Within r2SCAN, GeN (Pnnm) is found to have a cell volume V of 116.7 Å³ and a number of formula units Z of 4.